- Ca4Rh3C5 (space group C2/m): DFT-r2SCAN unit cell volume 406.3 Å³, number of formula units Z 2, volume per atom 16.93 Å³